Simulation summary

r2SCAN gives Ga2In4Sr3 in C2/m, #12 a number of electrons in occupied 4p states per Ga atom of 2.5 and an occupied Ga 4p band centre relative to EF of -2.54 eV.

r2SCAN+rVV10 predicts that CsLiTl2Se2 in Pmc21 has a number of electrons in occupied 5p states per Cs atom of 6.0, a mean energy of the filled cesium 5p states measured from the valence band edge of -8.34 eV, a number of electrons in occupied 6s states per Tl atom of 1.7, a mean energy of the filled thallium 6s states measured from the valence band edge of -4.56 eV, a number of electrons in occupied 6p states per Tl atom of 1.2 and a number of electrons in occupied 4p states per Se atom of 4.9.

r2SCAN gives CaMgSi in Pnma a number of electrons in occupied 3p states per Si atom of 4.5 and a mean energy of the filled silicon 3p states measured from the valence band edge of -2.06 eV.

r2SCAN+rVV10 gives C17H12N2O4 in P-1, #2 a number of electrons in occupied 2p states per N atom of 2.7 and a mean energy of the filled nitrogen 2p states measured from the valence band edge of -5.05 eV.